Formula, Space group, Case, Theory, Remark, Result
cubic Ni₆La₆P₁₇(211) surface, "I-43m, #217", "2 P termination above La and, on the other side, 2 La termination above Ni₂P", DFT-r2SCAN, -, mean surface energy γ 1.22 J/m^2; half the trace of the mean surface stress tensor (tensile positive) 0.9 N/m
Mn₂CaO₄ marokite, -, -, r2SCAN+SOC, -, orbital moment μL of Mn for b-axis magnetisation -0.009 μ_B
Hg₀.₁₂₅Mg₀.₈₇₅S/ZnS₀.₅Se₀.₁₈₇₅Te₀.₃₁₂₅ (substrate: ZnSe(001)), -, -, HSE06+SOC, -, conduction band offset (ZnS₀.₅Se₀.₁₈₇₅Te₀.₃₁₂₅ relative to Hg₀.₁₂₅Mg₀.₈₇₅S) 0.296 eV; valence band offset (Hg₀.₁₂₅Mg₀.₈₇₅S relative to ZnS₀.₅Se₀.₁₈₇₅Te₀.₃₁₂₅) -1.458 eV; calculated band gap Eg of Hg₀.₁₂₅Mg₀.₈₇₅S 3.415 eV; calculated band gap Eg of ZnS₀.₅Se₀.₁₈₇₅Te₀.₃₁₂₅ 2.253 eV
trigonal Mo₂InYO₈, "P-3m1, #164", -, r2SCAN+U, -, G-modulus 13.7 GPa; Young modulus 36.3 GPa; Poisson's ratio ν 0.32; theoretical density 3.78 g/cm³; bulk modulus (K) 30.9 GPa; universal anisotropic index 0.89
Tl2TiW3O12, C2, -, DFT-r2SCAN, -, electron effective mass 3.70 m0
rhombohedral GdKSSe, "R3m, #160", -, DFT-r2SCAN, -, θD from elastic constants 265.8 K
trigonal InPt₂Se₃, "P-3m1, #164", -, DFT-r2SCAN, -, ρ × λ (worst axis) 47.9 ×10⁻¹⁶ Ω m²
orthorhombic Sn₃Ga₃Sc₂, "Pmmm, #47", -, DFT-r2SCAN, -, Drude plasma frequency 5.94 eV; √⟨v_F²⟩ 8.54 ×10⁵ m/s; ρ0λ product 12.8 ×10⁻¹⁶ Ω m²; smallest intraband plasma frequency 5.04 eV; largest principal value of ωp 6.39 eV; figure of merit ρλ along the optimal transport axis 11.5 ×10⁻¹⁶ Ω m²
monoclinic TlBa₃Br, "P2₁/m, #11", calculated at 300 K, r2SCAN+rVV10, -, median free path of the heat carriers 8.5 nm; v_median of heat-carrying phonons 1.1 km/s; median phonon scattering time for heat-carrying modes 7.0 ps
orthorhombic GaCuPtNi, "Pmmm, #47", -, DFT-r2SCAN, -, R at λ = 450 nm 58 %; R at λ = 550 nm 61 %; R at λ = 633 nm 64 %; R at λ = 650 nm 64 %
tetragonal SnCo₃Fe₂, "P4/nmm, #129", -, "PBEsol+DMFT at 600 K with a fixed double counting, paramagnetic", -, "energy gap from paramagnetic DMFT 0.0 eV; largest equal-time local moment ⟨m_z²⟩^(1/2) from dynamical mean-field theory (DMFT) 2.78 μ_B; largest long-time local moment (z component, paramagnetic DMFT) 2.58 μ_B"
PdRu2O4, Pmn21, -, DFT-r2SCAN, -, average volume per atom 11.3 Å³ per atom
monoclinic In₂YLaSe₄, "P2/m, #10", -, r2SCAN+rVV10 shifted to the HSE06 gap, -, nb(589 nm) 3.20; real part of the refractive index for E ∥ a at 589 nm 3.21; refractive index at 589 nm normal to the ab plane 3.50
tetragonal Pd₂HoSi₂(100) surface, "I4/mmm, #139", slab thickness = 4.1 Å, DFT-r2SCAN, doubtful: the cell isn't fully relaxed, magnetization M 0.72 Bohr magnetons per atom
BaSr2Ca4, P3m1, "(11-20) surface, 6.0 Å film", DFT-HSE06, doubtful: it includes the strain energy of another functional's geometry, surface energy 0.41 J/m^2
AgCN, R3m, -0.5% biaxial strain in the (11-20) plane, r2SCAN+D3(BJ), doubtful: it relaxed to a cell whose proportions differ from the given one's by over 8%, average volume per atom 16.8 Å³ per atom
monoclinic Sn₅CaTe₆, "C2/m, #12", -, r2SCAN+rVV10, -, Pugh's ratio B/G 1.61; P-wave velocity VP 3.72 km/s; shear-wave speed cs 2.17 km/s; average sound speed v_avg 2.40 km/s; characteristic Debye temperature Θ 225 K; minimum lattice thermal conductivity κ_min 0.44 W m⁻¹ K⁻¹
BaPd2Bi2, P21/m, -, r2SCAN+rVV10, -, ρ × λ (worst axis) 47.5 ×10⁻¹⁶ Ω m²
trigonal Cd₃Se₂Te, "P-3m1, #164", -, rev-vdW-DF2, -, formation energy from the elements -0.41 eV/atom
monoclinic Ag₂SCl₆, "C2/m, #12", -, HISS, -, calculated band-gap energy 3.18 eV
monoclinic AuAgPt, "C2/m, #12", -, DFT-r2SCAN, -, elastic modulus c46 -12.4 GPa
Cr3Rh7, C2/m, -, DFT-r2SCAN, -, elastic modulus c46 -0.4 GPa
monoclinic GaSbTe₃, "P2₁/m, #11", -, r2SCAN+rVV10 shifted to the HSE06 gap, -, calculated absorption edge offset above Eg 0.20 eV; direct optical absorption onset E_onset at 10 μm⁻¹ 0.92 eV; absorption coefficient at 589 nm from direct transitions 29 per μm; ideal PCE at 0.5 μm absorber thickness (direct transitions only) 14.0 %
AgHgPO4, Fdd2, Cr on P's site, "r2SCAN, against HSE06's band edges", -, donor CTL below the CB minimum 0.48 eV; deepest defect level measured from the nearest band edge 0.48 eV